crystal & space group & case & functional & cleavage energy E$_{cl}$ [J/m^2] \\
\hline
MoWS$_3$Te & Pm & sheet, 2-layer & HSE06+D3 & 0.37 \\